{"compound": "cubic Zn3BeSe4", "space_group": "P-43m, cubic", "system": "nickel-on-zinc substitution (Ni_{Zn})", "method": "r2SCAN with HSE06 band edges", "transition level above valence band (+1/0) [eV]": 0.15, "transition level below conduction band (+1/0) [eV]": 2.84, "transition level above valence band (0/-1) [eV]": 1.88, "transition level below conduction band (0/-1) [eV]": 1.11}
{"compound": "AgInGeTe4", "space_group": "I-4", "system": "Sb on Ge's site", "method": "HSE06 hybrid DFT", "remark": "further charges may be stable", "transition level above valence band (+1/0) [eV]": 0.84, "transition level below conduction band (+1/0) [eV]": 0.50}
{"compound": "beta-SrNH", "system": "lithium-on-strontium substitution (Li_{Sr})", "method": "r2SCAN with HSE06 band edges", "remark": "further charges may be stable", "transition level above valence band (+1/-1) [eV]": 0.36, "transition level below conduction band (+1/-1) [eV]": 2.81}
{"compound": "Sr3Al2As4", "space_group": "C2/c", "system": "interstitial Al", "method": "DD-RSH-CAM", "transition level above valence band (+3/+2) [eV]": 0.94, "transition level below conduction band (+3/+2) [eV]": 0.97, "transition level above valence band (+2/+1) [eV]": 0.98, "transition level below conduction band (+2/+1) [eV]": 0.93, "transition level above valence band (+1/0) [eV]": 1.41, "transition level below conduction band (+1/0) [eV]": 0.50}
{"compound": "monoclinic LuY3O6", "space_group": "C2, monoclinic", "system": "nickel-on-lutetium substitution (Ni_{Lu}), on the 2a site, fractional coordinates 0, 0, 0", "method": "r2SCAN with HSE06 band edges", "remark": "further charges may be stable", "transition level above valence band (+3/+1) [eV]": 0.61, "transition level below conduction band (+3/+1) [eV]": 4.98, "transition level above valence band (+1/0) [eV]": 1.22, "transition level below conduction band (+1/0) [eV]": 4.37, "transition level above valence band (0/-1) [eV]": 1.85, "transition level below conduction band (0/-1) [eV]": 3.74}
{"compound": "orthorhombic Ca2ZnO3", "space_group": "Cmc2_1, orthorhombic", "system": "lanthanum-on-calcium substitution (La_{Ca})", "method": "DD-RSH-CAM", "transition level above valence band (+1/0) [eV]": 5.73, "transition level below conduction band (+1/0) [eV]": 0.07}
{"compound": "cubic ordered Ga0.75Al0.25P", "space_group": "P-43m, cubic", "system": "magnesium-on-gallium substitution (Mg_{Ga})", "method": "HSE06 hybrid DFT", "transition level above valence band (0/-1) [eV]": 0.08, "transition level below conduction band (0/-1) [eV]": 2.22}
{"compound": "orthorhombic CaSc2S4", "space_group": "Pnma, orthorhombic", "system": "lithium-on-calcium substitution (Li_{Ca})", "method": "DD-RSH-CAM", "remark": "further charges may be stable", "transition level above valence band (0/-1) [eV]": 0.13, "transition level below conduction band (0/-1) [eV]": 2.54}
{"compound": "anti-Ruddlesden-Popper Ca4Sb2O", "space_group": "I4/mmm", "system": "O on Sb's site", "method": "r2SCAN+rVV10 with HSE06 band edges", "transition level above valence band (+1/0) [eV]": 1.31, "transition level below conduction band (+1/0) [eV]": 0.23, "transition level above valence band (0/-1) [eV]": 1.47, "transition level below conduction band (0/-1) [eV]": 0.08}
{"compound": "geikielite (MgTiO3)", "space_group": "R-3", "system": "Ni on Mg's site", "method": "r2SCAN with HSE06 band edges", "remark": "further charges may be stable", "transition level above valence band (+4/+2) [eV]": 0.34, "transition level below conduction band (+4/+2) [eV]": 4.97, "transition level above valence band (+2/+1) [eV]": 1.57, "transition level below conduction band (+2/+1) [eV]": 3.74, "transition level above valence band (+1/0) [eV]": 1.65, "transition level below conduction band (+1/0) [eV]": 3.66}
{"compound": "tetragonal Li2CN2", "space_group": "I4/mmm, tetragonal", "system": "oxygen-on-nitrogen substitution (O_{N})", "method": "DD-RSH-CAM", "transition level above valence band (+1/0) [eV]": 4.46, "transition level below conduction band (+1/0) [eV]": 2.44, "transition level above valence band (0/-1) [eV]": 5.15, "transition level below conduction band (0/-1) [eV]": 1.75}
{"compound": "sinoite (Si2N2O)", "system": "boron-boron pair (B_{Si}–B_{Si})", "method": "HSE06 hybrid DFT", "transition level above valence band (-1/-2) [eV]": 2.53, "transition level below conduction band (-1/-2) [eV]": 4.07}
{"compound": "monoclinic Ba2ZnO3", "space_group": "C2/c, monoclinic", "system": "barium self-interstitial (Ba_{i})", "method": "r2SCAN with HSE06 band edges", "remark": "further charges may be stable", "transition level above valence band (+2/0) [eV]": 3.64, "transition level below conduction band (+2/0) [eV]": 0.77}
{"compound": "orthorhombic Sc2Mo3O12", "system": "chlorine-on-oxygen substitution (Cl_{O}), Wyckoff 8d, x = 0.17, y = 0.36, z = 0.2", "method": "r2SCAN with HSE06 band edges", "remark": "further charges may be stable", "transition level above valence band (+1/0) [eV]": 3.92, "transition level below conduction band (+1/0) [eV]": 1.23}
{"compound": "Na4GeO4", "space_group": "P-1", "system": "Mg on Na's site, site 2i at 0.26 0.24 0.01", "method": "r2SCAN with HSE06 band edges", "transition level above valence band (+1/0) [eV]": 4.51, "transition level below conduction band (+1/0) [eV]": 0.15}
{"compound": "monoclinic Ag2CdGeTeSe3", "space_group": "Cm, monoclinic", "system": "nitrogen-on-selenium substitution (N_{Se}), on the 2a site, fractional coordinates 0.85, 0, 0.71", "method": "r2SCAN+rVV10 with HSE06 band edges", "transition level above valence band (0/-1) [eV]": 0.03, "transition level below conduction band (0/-1) [eV]": 0.66}
{"compound": "rhombohedral In6MoO12", "space_group": "R-3, rhombohedral", "system": "carbon-on-oxygen substitution (C_{O}), 18f lattice site located at 0.02, 0.18, 0.88", "method": "r2SCAN with HSE06 band edges", "transition level above valence band (+4/+3) [eV]": 2.84, "transition level below conduction band (+4/+3) [eV]": 0.83}
{"compound": "amorphous HfAl2O5", "system": "P on O's site, mean over sites", "method": "HSE06 hybrid DFT", "remark": "this method failed its lab check; a learned potential made the glass", "transition level above valence band (+1/0) [eV]": 3.46, "transition level below conduction band (+1/0) [eV]": 2.27, "transition level above valence band (0/-1) [eV]": 2.99, "transition level below conduction band (0/-1) [eV]": 2.74, "transition level above valence band (+1/-1) [eV]": 3.23, "transition level below conduction band (+1/-1) [eV]": 2.50}
{"compound": "tetragonal NaPrO2", "space_group": "I4_1/amd, tetragonal", "system": "carbon-on-oxygen substitution (C_{O})", "method": "r2SCAN with HSE06 band edges", "remark": "further charges may be stable; 4f levels left out", "transition level above valence band (+4/0) [eV]": 2.37, "transition level below conduction band (+4/0) [eV]": 2.37, "transition level above valence band (0/-1) [eV]": 2.85, "transition level below conduction band (0/-1) [eV]": 1.89, "transition level above valence band (-1/-2) [eV]": 3.88, "transition level below conduction band (-1/-2) [eV]": 0.85}
{"compound": "triclinic C10H6N2O4", "space_group": "P-1, triclinic", "system": "fluorine-on-oxygen substitution (F_{O}), on the 2i (0.29, 0.43, 0.92) site", "method": "HSE06 hybrid DFT", "transition level above valence band (+1/0) [eV]": 0.58, "transition level below conduction band (+1/0) [eV]": 2.26}
{"compound": "quartz (SiO2)", "space_group": "P3_221, trigonal", "system": "fluorine-vacancy pair (F_{O}–Va_{O})", "method": "PBE0", "remark": "F_O–v_O(+3) may not be converged", "transition level above valence band (+3/+1) [eV]": 2.34}
{"compound": "4H-SiC", "space_group": "P6_3mc, hexagonal", "system": "magnesium-magnesium pair (Mg_{Si}–Mg_{Si})", "method": "HSE06 hybrid DFT", "remark": "Mg_Si–Mg_Si(-4) may not be converged; Mg_Si–Mg_Si can rearrange into a lower defect", "transition level above valence band (-3/-4) [eV]": 2.63, "transition level below conduction band (-3/-4) [eV]": 0.51}
{"compound": "Ca4GeN4", "space_group": "P21/c", "system": "interstitial H", "method": "HSE06 hybrid DFT", "transition level above valence band (+1/-1) [eV]": 1.77, "transition level below conduction band (+1/-1) [eV]": 0.69}
{"compound": "LiTaF6", "space_group": "R-3", "system": "Ta on Li's site", "method": "r2SCAN with HSE06 band edges", "transition level above valence band (+4/+3) [eV]": 4.23, "transition level below conduction band (+4/+3) [eV]": 4.39, "transition level above valence band (+3/+2) [eV]": 5.43, "transition level below conduction band (+3/+2) [eV]": 3.18, "transition level above valence band (+2/+1) [eV]": 6.58, "transition level below conduction band (+2/+1) [eV]": 2.03}
{"compound": "antiperovskite Mg3BiN", "system": "nitrogen on the bismuth site (N_{Bi})", "method": "r2SCAN with HSE06 band edges", "transition level above valence band (+2/0) [eV]": 0.24, "transition level below conduction band (+2/0) [eV]": 1.02}
{"compound": "chalcopyrite MgSiP2", "system": "vacant magnesium site (Va_{Mg})", "method": "HSE06 hybrid DFT", "transition level above valence band (+4/+3) [eV]": 0.33, "transition level below conduction band (+4/+3) [eV]": 1.68, "transition level above valence band (+3/+2) [eV]": 0.40, "transition level below conduction band (+3/+2) [eV]": 1.60, "transition level above valence band (-1/-2) [eV]": 1.02, "transition level below conduction band (-1/-2) [eV]": 0.98}
{"compound": "beta-Si3N4", "system": "carbon-hafnium pair (C_{Si}–Hf_{Si})", "method": "HSE06 hybrid DFT", "remark": "some electrons of C_Si–Hf_Si(-4) may be the host's own; C_Si–Hf_Si(-4) may not be converged", "transition level above valence band (-3/-4) [eV]": 5.37, "transition level below conduction band (-3/-4) [eV]": 0.40}
{"compound": "monoclinic Sc2O3", "system": "manganese-on-scandium substitution (Mn_{Sc}), on the 4i (0.47, 0, 0.18) site", "method": "r2SCAN with HSE06 band edges", "remark": "further charges may be stable", "transition level above valence band (+1/0) [eV]": 2.53, "transition level below conduction band (+1/0) [eV]": 2.70, "transition level above valence band (0/-1) [eV]": 3.21, "transition level below conduction band (0/-1) [eV]": 2.02}
{"compound": "Cu2Ga2SeS3", "space_group": "C2", "system": "Si on Ga's site", "method": "DD-RSH-CAM", "remark": "further charges may be stable", "transition level above valence band (+1/-1) [eV]": 2.45, "transition level below conduction band (+1/-1) [eV]": 0.06}
{"compound": "polar orthorhombic HfO2", "space_group": "Pca2_1, orthorhombic", "system": "argon in an interstitial position (Ar_{i})", "method": "r2SCAN with HSE06 band edges", "transition level above valence band (0/-1) [eV]": 4.97, "transition level below conduction band (0/-1) [eV]": 1.11, "transition level above valence band (-1/-2) [eV]": 5.01, "transition level below conduction band (-1/-2) [eV]": 1.07}
{"compound": "zircon-type HfSiO4", "system": "hydrogen-hydrogen pair (H_{i}–H_{i})", "method": "HSE06 hybrid DFT", "transition level above valence band (+2/0) [eV]": 3.85, "transition level below conduction band (+2/0) [eV]": 3.39, "transition level above valence band (0/-2) [eV]": 5.50, "transition level below conduction band (0/-2) [eV]": 1.74}
{"compound": "ordered Hf0.5Zr0.5O2", "space_group": "Pc, monoclinic", "system": "gallium-tantalum pair (Ga_{Hf}–Ta_{Hf}), long-range-ordered alloy", "method": "HSE06 hybrid DFT", "remark": "some electrons of Ga_Hf–Ta_Hf(-4) may be the host's own; some electrons of Ga_Hf–Ta_Hf(-5) may be the host's own; Ga_Hf–Ta_Hf(-5) may not be converged; the host may rearrange around Ga_Hf–Ta_Hf(-5); the host may rearrange around Ga_Hf–Ta_Hf(-4)", "transition level above valence band (-4/-5) [eV]": 5.47, "transition level below conduction band (-4/-5) [eV]": 0.11}